Calculated properties

Calculations on Au1 Gd2 [No. 62] with r2SCAN yield a largest sphere-integrated spin magnetic moment of 7.21 μ_B and an energy by which the best altermagnetic configuration is favored over the best non-altermagnetic one of -13 meV per magnetic atom.
Calculations on Ga1 Hf3 Mn8 [No. 156] with r2SCAN yield a largest sphere-integrated spin magnetic moment of 3.14 μ_B.